Sc3Zn (Imma) was studied in r²SCAN, where its volume of the conventional unit cell (16 atoms) equals 342.9 Å³.
InGaNAs (Pmm2, #25) was studied in MACE-MPA-0 (machine-learned potential) (remark: doubtful: it relaxed to a cell whose proportions differ from the given one's by over 8%), where its conventional cell volume (Z = 1) equals 75.99 Å³.
Within PBE0, Dy₄GaSbS₉ (Aea2, #41) is found to have a volume of the unit cell (120 atoms) of 2623 Å³ and a volume per atom of 21.86 Å³.
Within EAM (force field), intermetallic Pt₂Cu₃ (R3̄m, #166) is found to have a conventional cell volume (hexagonal axes, Z = 3) of 196.8 Å³ and a volume per atom of 13.12 Å³.
the hafnium titanium niobium nitride HfTiNbN₃ (P3m1, #156) was studied in GGA-PBE, where its unit cell volume (6 atoms) equals 64.31 Å³.
Within HSE12, the nickel aluminum silicide Ni₃Al₂Si (P4/mmm, #123) is found to have a unit-cell volume of 68.21 Å³ and a number of formula units Z of 1.
β-SrCN2 (R-3m) was studied in r²SCAN, where its unit cell volume (hexagonal axes, 12 atoms) equals 207.0 Å³.
the iron gallium sulfide FeGa₂S₅ (P2₁, #4) was studied in r2SCAN+rVV10, where its volume of the conventional unit cell (Z = 4) equals 568.0 Å³.
Within AM05, Sr2Ca (R-3m) is found to have a cell volume V (hexagonal axes, 9 atoms) of 442.1 Å³.
Within PET-OMAD-S (machine-learned potential), In₂AsPS₆ (Pmmn, #59) is found to have a cell volume (20 atoms) of 464.7 Å³.
Within r²SCAN, ErPO4 (I41/amd) is found to have a volume of the conventional unit cell (Z = 4) of 278.9 Å³ and a volume per atom of 11.62 Å³.
the rubidium potassium zinc telluride RbKZnTe (F4̄3m, #216) was studied in HSE, where its unit cell volume (16 atoms) equals 611.9 Å³ and its volume per atom equals 38.25 Å³.
the manganese iron cobalt silicide MnFeCo₄Si₂ (P4/mmm, #123) was studied in r²SCAN, where its cell volume V equals 87.44 Å³ and its number of atoms in the cell equals 8.
Within r²SCAN, intermetallic ReRh₆Ir₄ (C2/m, #12) is found to have a unit cell volume of 307.3 Å³, a number of formula units Z of 2 and a volume per atom of 13.97 Å³.
Within MACE-MPA-0+D3(BJ) (machine-learned potential), CsRbClI (R3m, #160) is found to have a unit cell volume (hexagonal axes) of 535.2 Å³ and a number of atoms in the cell of 12.
the sodium lutetium oxide NaLuO₂ (I4₁/amd, #141) was studied in r²SCAN, where its unit cell volume equals 203.2 Å³ and its number of formula units Z equals 4.
intermetallic NbCoNiAl (F4̄3m, #216) was studied in optB86b-vdW, where its unit cell volume (16 atoms) equals 209.0 Å³ and its volume per atom equals 13.06 Å³.
HgIn₄P₄Te (R3m, #160) was studied in GGA-PBEsol, where its volume of the unit cell (hexagonal axes) equals 809.8 Å³ and its number of formula units Z equals 3.
CdZnSi₄O₁₀ (Amm2, #38) was studied in GGA-PBEsol, where its cell volume V equals 322.4 Å³, its number of atoms in the cell equals 32 and its volume per atom equals 10.08 Å³.
the manganese iron phosphide MnFe₂P₆ (Pnnm, #58) was studied in GGA-PBE, where its unit cell volume equals 232.6 Å³ and its number of formula units Z equals 2.
intermetallic Ir₄Ru (I4/m, #87) was studied in r²SCAN, where its volume of the conventional unit cell equals 140.5 Å³, its number of atoms in the cell equals 10 and its volume per atom equals 14.05 Å³.
Within GGA-PBEsol, the scandium yttrium gallium antimonide Sc₂Y₂GaSb₅ (R3̄m, #166) is found to have a volume of the unit cell (hexagonal axes, Z = 3) of 782.1 Å³.
Within PET-OMat-S (machine-learned potential), the cadmium tin telluride Cd₃SnTe₄ (Pm3̄m, #221) is found to have a unit cell volume (Z = 1) of 237.8 Å³ and a volume per atom of 29.72 Å³.
the calcium platinum vanadium oxide CaPtV₂O₈ (P3̄m1, #164) was studied in r²SCAN, where its unit cell volume equals 168.1 Å³ and its number of atoms in the cell equals 12.